{"formula": "tetragonal Cu3 O4 Sr1", "sg": "P4/mmm", "xc": "SevenNet-l3i5 (machine-learned potential)", "shear modulus (Hill average) [GPa]": 36.88, "Young's modulus (Hill average) [GPa]": 96.36, "elastic constant C11 [GPa]": 274.8, "elastic constant C12 [GPa]": 123.3, "elastic constant C13 [GPa]": 23.22, "elastic constant C33 [GPa]": 68.88}
{"formula": "triclinic Mo1 Pb1 Se4", "sg": "P-1", "xc": "DFT (PBEsol)", "shear modulus (Hill average) [GPa]": 15.90, "Young's modulus (Hill average) [GPa]": 41.86, "Poisson's ratio (Hill average)": 0.317, "longitudinal speed of sound in a polycrystal [km/s]": 2.938, "transverse speed of sound in a polycrystal [km/s]": 1.523, "elastic Debye temperature [K]": 173.6}
{"formula": "MnSTe", "sg": "F-43m", "xc": "PET-OMat-S (machine-learned potential)", "shear modulus (Hill average) [GPa]": 31.20, "Young's modulus (Hill average) [GPa]": 78.30, "elastic constant C11 [GPa]": 89.24, "elastic constant C12 [GPa]": 35.24, "elastic constant C44 [GPa]": 34.35, "Poisson's ratio (Hill average)": 0.255}
{"formula": "W4BC", "sg": "Pca21", "case": "2 + 2 superlattice", "xc": "PET-MAD-S 1.6 (machine-learned potential)", "shear modulus (Hill average) [GPa]": 147.2, "Young's modulus (Hill average) [GPa]": 380.8, "Poisson's ratio (Hill average)": 0.293, "longitudinal speed of sound in a polycrystal [km/s]": 5.523, "transverse speed of sound in a polycrystal [km/s]": 2.986, "elastic Debye temperature [K]": 425.1}